DFT results

Cu2 Se1 Te1 (P3m1)
functional: MACE-MPA-0 (machine-learned potential)
conventional cell volume: 267.9 Å³
number of formula units Z: 3

C1 O6 Sn2 (C222)
functional: PET-OMat-S (machine-learned potential)
volume of the unit cell: 301.9 Å³
number of atoms in the cell: 18

intermetallic CoNi4Cu (P4/mmm)
functional: PBEsol
unit-cell volume (6 atoms): 63.06 Å³

Li2NbO3 (lithium niobium oxide) (C2/m)
functional: r2SCAN+D4
cell volume V: 227.0 Å³
number of atoms in the cell: 24